r2SCAN run on Ca2Ni4Ga3Sn [P-4m2, tetragonal] finished: Ca-site V_zz = 0.69 ×10²¹ V/m², η of the EFG at Ca = 0.35, Ca quadrupolar coupling constant C_Q (absolute value) = 0.683 MHz, highest Ca NQR frequency = 0.145 MHz, Sn-site V_zz = -9.33 ×10²¹ V/m², η of the EFG at Sn = 0.00
HSE06 run on Al4PAs2Sb [Pmm2, orthorhombic] finished: computed direct band gap = 1.457 eV
r2SCAN+rVV10 run on Fm-3m Rh(100) on Pm-3m KZnF3(100) finished: smallest cross-interface atomic separation = 2.26 angstrom, interfacial dipole = -0.0641 eV
r2SCAN+rVV10 run on Si-Y-O-N glass (cation ratio Si:Y = 61:39, N/(N+O) = 0.2) (remark: a learned potential made the glass; this method failed its lab check; its conductivities tend to be low) finished: Allen-Feldman thermal conductivity at 100 K = 0.405 W/(m·K), Allen-Feldman thermal conductivity at 150 K = 0.551 W/(m·K), Allen-Feldman thermal conductivity at 200 K = 0.652 W/(m·K), Allen-Feldman thermal conductivity at 250 K = 0.724 W/(m·K), Allen-Feldman thermal conductivity at 400 K = 0.850 W/(m·K), Allen-Feldman thermal conductivity at 500 K = 0.894 W/(m·K)
r2SCAN+rVV10 run on InHf2Te4 [P2/m] finished: g(E_F) = 0.37 per eV per atom
HSE06 + SOC run on AlGaSb (56.25% Al)/AlGaSb (12.5% Al) heterostructure, strained to InAs (001) finished: conduction band offset ΔE_c (positive if lower in Al0.5625Ga0.4375Sb) = -0.299 eV, valence band offset ΔE_v (positive if lower in Al0.125Ga0.875Sb) = -0.191 eV, computed E_g(Al0.5625Ga0.4375Sb) = 1.22 eV, computed E_g(Al0.125Ga0.875Sb) = 0.733 eV
r2SCAN+rVV10 run on RbBeP [Pnma, orthorhombic], temperature: 300 finished: lattice thermal conductivity along the c axis at 300 K (BTE, r2SCAN) = 1.04 W/(m·K)
r2SCAN+rVV10 run on TlHg2InBr8 [P-1, triclinic] finished: Tl-site V_zz = -10.3 ×10²¹ V/m², η of the EFG at Tl = 0.49, In-site V_zz = -10.4 ×10²¹ V/m², η of the EFG at In = 0.06, In quadrupolar coupling constant C_Q (absolute value) = 195 MHz, highest In NQR frequency = 32.5 MHz
r2SCAN+rVV10 shifted to the HSE06 gap run on Rb6O2Se [P31m, trigonal] finished: n(0) = 1.84, electronic part of the relative permittivity (ε_el) = 3.39, RI at 589 nm = 1.94, Δn(λ → ∞) = 0.032, birefringence value (Δn) at λ = 589 nm = 0.045, direct absorption onset at α = 1 μm⁻¹ = 2.64 eV
HSE06 run on RbKTeO3 [P321, trigonal] finished: computed band-gap energy = 4.73 eV
r2SCAN + SOC run on Na2PdSe2 [Cmc21, orthorhombic], holes (remark: The undoped crystal's own electrons and holes change the coefficient by 10 μV/K or more up to 10¹⁹ per cm³ at 900 K, and the second set's often at heavier doping and lower temperature too. Those values, of which some even have their sign reversed, hang on the gap, and on giving electrons and holes the same relaxation time. r2SCAN usually makes a gap too narrow. HSE06 gives these bands a gap of 1.54 eV) finished: (S²σ/τ)_max at T = 300 K subject to abs(S) ≥ 100 μV/K = 10 ×10¹⁰ W/(m K² s)
r2SCAN run on TiRhPtGa [I-4m2] finished: (ρλ)_max (worst transport axis) = 61.6 ×10⁻¹⁶ Ω m²
PBEsol run on Ru2Cu [P-6m2, hexagonal] finished: frequency of the lowest Γ-point optical mode (negative values denote imaginary frequencies) = 62.79 cm⁻¹
r2SCAN run on AgCuIn10S16 [P-4m2, tetragonal] finished: number of electrons in occupied 4d states per Ag atom = 9.8, silver 4d band centre (filled states only, valence band top at zero) = -3.09 eV, number of electrons in occupied 3d states per Cu atom = 9.8, copper 3d band centre (filled states only, valence band top at zero) = -1.07 eV, number of electrons in occupied 5s states per In atom = 0.9, indium 5s band centre (filled states only, valence band top at zero) = -6.54 eV
r2SCAN run on TiPTe [Immm, orthorhombic] finished: CIELAB lightness = 74, CIELAB a* (+ red, − green) = 1, b* coordinate in CIELAB colour space = -4, chroma C* = 4
r2SCAN run on V4Ga2C [Fd-3m, cubic] finished: volume = 12.4 Å^3/atom